| compound | symmetry | case | theory | remark | result |
|---|---|---|---|---|---|
| beta-PbO | - | lithium dopant on a lead site | the study of a defect in HSE06 (with r2SCAN+rVV10's lattice and size correction) | - | EC − ED (HSE06) 2.42 eV; HSE06 defect acceptor level above the VBM 0.57 eV; HSE06 depth of the defect's deepest level from the nearer band edge 0.57 eV |
| orthorhombic Hg3CdSe4 | Pmn21, #31 | hydrogen interstitial | a hydrogen-like model (on r2SCAN's band mass) | a hydrogen-like estimate | EC − ED (HSE06) 0.00 eV; HSE06 depth of the defect's deepest level from the nearer band edge 0.00 eV |